Calculated properties

* AlVF5 [Immm]: r²SCAN volume of the conventional unit cell 166.1 Å³, number of atoms in the cell 14